First-principles data

TiWC (#119) by DFT-LDA => theoretical band gap 0.00 eV
Co2TaB2 (#144) by r2SCAN meta-GGA => magnetic moment 0.00 μ_B/atom
Ca3Co3Fe2O12 (Pm) by r²SCAN+U => D_calc 4.85 g/cm3, energy relative to competing phases 120 meV atom⁻¹, DOS(EF) 0.14 per eV per atom
TaNbRu2 (P4/mmm) by AM05 => formation enthalpy -0.25 eV atom⁻¹
AlB2-type tantalum diboride, applied [1-100]–[0001] shear of +1.8% by GGA-PBEsol => mean nearest-neighbor separation 1.988 Å, minimum first-shell distance around B 1.781 Å, longest center-to-vertex distance in the B coordination polyhedron 1.782 Å
CdI2-type magnesium bromide (#164), two-dimensional structure, 1L by PBE+D3(BJ) => cleavage energy Ecl 0.20 J/m^2
Ga2Cd2Sm (#74) by r2SCAN meta-GGA => D_calc 8.05 g/cm3, energy relative to competing phases 57 meV atom⁻¹, DOS(EF) 0.34 per eV per atom
NaYF4 (sodium yttrium fluoride) (#166) by GGA-PBEsol => static k value 9.5
CdCoBr4, sheet, -1% biaxial strain in its plane by SevenNet-0 (machine-learned potential) => E_strain 1.144 meV atom⁻¹, mean in-plane stress (σxx + σyy)/2 (negative in compression) -0.417 N/m
Al3CuY2 (#156) by DFT-LDA => magnetic moment 0.00 μ_B/atom
RbNa2Nb3O9 (P6mm) by r²SCAN+rVV10 => magnetic moment 0.00 μ_B/atom
TlSb (Fm-3m), wavelength: 633, thickness: 10 by GGA-PBEsol => lowest plasma energy ħω_p over all polarisations 9.00 eV, power reflection coefficient at 633 nm 90 %, localized surface plasmon resonance quality factor −ε1/ε2 at 633 nm 2.91, CIELAB lightness 96, a* -1, CIE b* 0.00